Calculated properties

| crystal | space group | theory | magnetic moment [μB/atom] |
|---|---|---|---|
| Ta2VB6 | R-3m | r2SCAN | 0.0 |